r2SCAN+U gives EuCoTeO6 (P-31c) a distance to the next valence band of its spin of 0.05 eV. r2SCAN+U gives TiBaKF6 (C2/c, #15) a distance to the next valence band of its spin of 0.00 eV. r2SCAN predicts that Ir3LaRa4O12 (C2/m, #12) has a distance to the next valence band of its spin of 0.09 eV. r2SCAN+U predicts that MoHfPaO6 (P-31c, #163) has a distance to the next valence band of its spin of 0.12 eV. r2SCAN+U gives FeBiBa2O5 (Cmc21, #36) a distance to the next valence band of its spin of 0.00 eV. r2SCAN+rVV10 gives AuTl2Br4 (P4/mmm, #123) a distance to the next valence band of its spin of 0.56 eV. r2SCAN+U+rVV10 predicts that CsTlMn2Cl6 (C2/c) has a distance to the next valence band of its spin of 0.17 eV. r2SCAN gives BiGdO4 (C2/c, #15) a distance to the next valence band of its spin of 0.13 eV. r2SCAN gives IrSc6O12 (R-3, #148) a distance to the next valence band of its spin of 0.06 eV. r2SCAN+rVV10 predicts that PuTl4Cl7 (C2/m, #12) has a distance to the next valence band of its spin of 0.19 eV. r2SCAN predicts that NpCd2CuO6 (C2/m, #12) has a distance to the next valence band of its spin of 0.43 eV. r2SCAN+U+rVV10 predicts that Ag2FeI4 (I-42m) has a distance to the next valence band of its spin of 0.00 eV.